{"formula": "tetragonal Ti5In2Sn", "sg": "I4/mmm, No. 139", "xc": "GGA-PBEsol", "volume of the conventional unit cell [Å³]": 286.6, "number of atoms in the cell": 16, "volume per atom [Å³]": 17.91}
{"formula": "Cs2AgInBr3Cl3", "sg": "Fmm2", "xc": "GGA-PBEsol", "volume of the conventional unit cell (40 atoms) [Å³]": 1210, "volume per atom [Å³]": 30.25}
{"formula": "SrAg2Sn2", "sg": "I4/mmm", "xc": "rev-vdW-DF2", "conventional cell volume [Å³]": 266.3, "number of atoms in the cell": 10}
{"formula": "orthorhombic TiTaIrRu5", "sg": "Pmm2, No. 25", "xc": "r²SCAN", "unit-cell volume (8 atoms) [Å³]": 114.5, "volume per atom [Å³]": 14.31}
{"formula": "hexagonal RbHf3N4", "sg": "P63mc, No. 186", "xc": "GGA-PBEsol", "cell volume [Å³]": 215.0, "number of atoms in the cell": 16}
{"formula": "monoclinic InGa5Se6", "sg": "Cm, No. 8", "xc": "rVV10", "conventional cell volume [Å³]": 633.3, "number of atoms in the cell": 24}
{"formula": "monoclinic Ba2HfSe4", "sg": "P21/m, No. 11", "xc": "r2SCAN+rVV10", "volume of the conventional unit cell (Z = 2) [Å³]": 460.7, "volume per atom [Å³]": 32.91}
{"formula": "monoclinic SbB3N3Cl3", "sg": "P21, No. 4", "xc": "r2SCAN+rVV10", "volume of the conventional unit cell [Å³]": 382.0, "number of formula units Z": 2}
{"formula": "monoclinic Ru2SiO6", "sg": "P21, No. 4", "xc": "r²SCAN", "unit cell volume (72 atoms) [Å³]": 792.0}
{"formula": "tetragonal Sn2C", "sg": "I-4m2, No. 119", "xc": "GGA-PBEsol", "unit cell volume [Å³]": 258.3, "number of atoms in the cell": 12}
{"formula": "cubic NaBa4Sb3O12", "sg": "Im-3m, No. 229", "xc": "HSE06+D3", "unit-cell volume [Å³]": 550.8, "number of formula units Z": 2}
{"formula": "orthorhombic LiWF4", "sg": "Cmmm, No. 65", "xc": "r2SCAN+U", "volume of the conventional unit cell (Z = 2) [Å³]": 145.2}
{"formula": "tetragonal Ti8CuPdZn2", "sg": "I4/mmm, No. 139", "xc": "r²SCAN", "cell volume [Å³]": 380.5, "number of formula units Z": 2, "volume per atom [Å³]": 15.85}
{"formula": "CsOsF6", "sg": "R-3m", "xc": "r²SCAN", "unit-cell volume (hexagonal axes, 24 atoms) [Å³]": 441.2, "volume per atom [Å³]": 18.38}
{"formula": "monoclinic As4S2TeSeCl4", "sg": "Cm, No. 8", "xc": "PET-OMat-S+D3(BJ) (machine-learned potential)", "remark": "doubtful: it relaxed to a cell whose proportions differ from the given one's by over 8%", "volume of the conventional unit cell [Å³]": 576.7, "number of atoms in the cell": 24}
{"formula": "triclinic Sr2MgAlIn2", "sg": "P1, No. 1", "xc": "HISS", "conventional cell volume (Z = 1) [Å³]": 173.5}